Computed values

Calculations on a S vacancy (V_S) in triclinic Ge8SSe7 (space group P-1, No. 2) with r²SCAN+rVV10 with HSE06 band edges (remark: further charges may be stable) yield a FWHM at 300 K of the luminescence from hole capture by a centre of charge -1 of 0.35 eV. With r²SCAN with HSE06 band edges, we obtain for Eu on Pb's site in Pb5ZrTi4O15 (space group Cmm2) (site 4e at 0 0.2 -0.01) a FWHM at 300 K of the luminescence from hole capture by a centre of charge 0 of 0.45 eV.